Bi3O5 in #12
functional: r2SCAN meta-GGA
electrons per atom (filled shells, Bi 6s): 1.6
band centre from the Fermi level (filled shells, Bi 6s): -9.13 eV
electrons per atom (filled shells, Bi 6p): 1.3
band centre from the Fermi level (filled shells, Bi 6p): -4.39 eV
electrons per atom (filled shells, O 2p): 5.0
band centre from the Fermi level (filled shells, O 2p): -3.24 eV